First-principles data

Formula; Space group; Theory; Remark; Result
Nb2Si; Pnma; DFT-r2SCAN; -; magnetic moment 0.00 μB per formula unit
B20 FeGe; P213; DFT-PBEsol; -; total magnetic moment 1.02 μB/formula unit
Nb₃Mo₂CrC₅N; Cm, No. 8; DFT-HSE06; "not the ground state; doubtful: the cell isn't fully relaxed"; total magnetic moment 2.31 μB/formula unit
Ba₄Mn₃NiAs₄N₂; P1, No. 1; DFT-r2SCAN; "doubtful; another spin order may be lower"; magnetic moment 11.00 μB per formula unit
Zr₂NiN; Cmcm, No. 63; DFT-r2SCAN; -; magnetic moment 0.00 μB/formula unit
Cs₄BaI₅; I4/m, No. 87; DFT-r2SCAN; -; net magnetisation 0.00 μB per formula unit
SrPt₂Cd₄; P4₂/mnm, No. 136; r2SCAN+rVV10; -; net magnetisation 0.00 μB per formula unit
VAlO₃; R3̄, No. 148; DFT-PBEsol; other calculations of this phase find no net moment; net moment per formula unit 2.0 μB
MAX-phase chromium aluminum carbide; -; vdW-DF2; in its own antiferromagnetic order; magnetic moment 0.00 μB per formula unit
Sr₂CoPd₃Ga₄; P4̄m2, No. 115; MS-PBEl; another spin order may be lower; total spin moment per formula unit 1.20 μB
SrRuTeO₆; P312, No. 149; mBJ; other calculations of this phase find no net moment; total spin moment 2.00 μB per formula unit
Co₂ClF₃; P2/m, No. 10; r2SCAN+U+rVV10; -; net magnetic moment 0.00 μB per formula unit